Calculated properties

Nb₀.₇₆₇Fe₀.₂₃₃B (Cmcm), random substitutional alloy; r2SCAN; formation energy per atom -0.62 eV atom⁻¹